Compound	Space group	Theory	Result
ordered K2AgIn0.25Al0.75As2	Pccm, No. 49	r2SCAN+rVV10	cell volume V 1209 Å³; number of atoms in the cell 48; volume per atom 25.18 Å³
Sr3MgV2O9	P-3m1, No. 164	PBE+U	volume of the unit cell 180.8 Å³; number of atoms in the cell 15
Mn4ZnGaC2	P-6m2, No. 187	r2SCAN	unit cell volume 91.28 Å³; number of atoms in the cell 8
HfGeSiN4	Cm	PBEsol	unit cell volume 299.6 Å³; number of atoms in the cell 28
CrMn3Pd12	P4/mmm, No. 123	r2SCAN	unit-cell volume (Z = 1) 237.6 Å³
HfGeSi	Fdd2	optB88-vdW	cell volume V (24 atoms) 418.3 Å³
NaAgLi2ZrO4	Cm	MACE-MPA-0 (machine-learned potential)	unit cell volume 231.2 Å³; number of atoms in the cell 18
HfTiWSi6	P2, No. 3	PBEsol	unit cell volume 127.9 Å³; number of formula units Z 1; volume per atom 14.21 Å³
ordered Cd0.5Mg0.5S0.75Te0.25	R3m, No. 160	optB88-vdW	unit cell volume (hexagonal axes) 651.6 Å³; number of atoms in the cell 24
Cu3Co9O16	C222, No. 21	r2SCAN+U	volume of the unit cell 520.8 Å³; number of atoms in the cell 56; volume per atom 9.300 Å³
PdCuIn4	I422	PET-OMAD-S (machine-learned potential)	unit cell volume (12 atoms) 234.4 Å³
ordered Zr0.4Hf0.6N	I4/mmm, No. 139	PBEsol	unit cell volume 230.3 Å³; number of atoms in the cell 20
Pd5Te2	C2/m	r2SCAN	volume of the unit cell 490.2 Å³; number of atoms in the cell 28
Na2Zn(OH)4	P2_1/c, No. 14	r2SCAN	unit cell volume (Z = 4) 418.4 Å³
RbNaMg2H6	Fm-3m, No. 225	r2SCAN	unit-cell volume 500.4 Å³; number of formula units Z 4
TlCu4Se3	Pnnm, No. 58	r2SCAN	unit cell volume (32 atoms) 626.9 Å³
HfZrN2	P4/mmm	PBE	unit cell volume 47.81 Å³; number of atoms in the cell 4; volume per atom 11.95 Å³
LiCoRh2F12	R-3, No. 148	r2SCAN+U+rVV10	volume of the conventional unit cell (hexagonal axes, Z = 3) 554.4 Å³
NaGe2N3	Cmc2_1, No. 36	HSE06+D3	conventional cell volume (24 atoms) 284.4 Å³; volume per atom 11.85 Å³
ordered BeCd0.5Zn0.5S2	P3m1, No. 156	MACE-MPA-0 (machine-learned potential)	cell volume V (8 atoms) 148.9 Å³
GePtO4	Cmmm	PBEsol	unit cell volume 121.9 Å³; number of formula units Z 2; volume per atom 10.15 Å³
B20 RuGe	P213	HSE06+D3	volume of the unit cell (8 atoms) 108.2 Å³
CsBrCl2	P6_3/mmc, No. 194	r2SCAN	unit-cell volume 409.8 Å³; number of atoms in the cell 8; volume per atom 51.23 Å³
LaAlGe	I4_1md, No. 109	r2SCAN	cell volume 282.6 Å³; number of atoms in the cell 12; volume per atom 23.55 Å³
ZrNi2Au	I-4m2, No. 119	r2SCAN	conventional cell volume (Z = 2) 117.0 Å³
Na2PdI6	I4/mmm, No. 139	r2SCAN	unit cell volume 670.0 Å³; number of atoms in the cell 18; volume per atom 37.22 Å³
Mo	Cccm, No. 66	PET-OMat-S (machine-learned potential)	unit-cell volume (12 atoms) 193.7 Å³
LiAlS2	P3m1	PBEsol	cell volume V 78.65 Å³; number of formula units Z 1
ordered In0.2Sc0.2Ga0.2Al0.4N	Cm, No. 8	r2SCAN+D3(BJ)	unit cell volume (20 atoms) 243.5 Å³
SrCu3S3O	Pm, No. 6	HSE06	conventional cell volume 158.1 Å³; number of formula units Z 1
CdNiO3	R-3, No. 148	PBE	conventional cell volume (hexagonal axes, 30 atoms) 339.0 Å³
Mn2CoAl3	P4/mmm, No. 123	PBEsol	volume of the conventional unit cell 73.46 Å³; number of formula units Z 1; volume per atom 12.24 Å³